Computed values

formula	space group	system	method	remark	formation energy [eV]
cubic ordered Mg0.75Hg0.25Te	P-43m, cubic	neutral Hg vacancy, under mercury-rich conditions	r²SCAN+rVV10	-	2.63
tetragonal Ta3Mo	P4/nmm, tetragonal	neutral Mo vacancy, 32-site supercell, μ_Ta at the Ta-rich limit	hybrid DFT (HSE06)	doubtful: it includes the strain energy of another functional's geometry	2.62
tetragonal Nb5Ru4Si4	I4/m, tetragonal	neutral Si vacancy, under silicon-rich conditions	DFT (r2SCAN)	-	3.82
LiMgPdSn-type TiFeCoAl	-	neutral Fe vacancy, under iron-rich conditions	DFT (r2SCAN)	-	1.27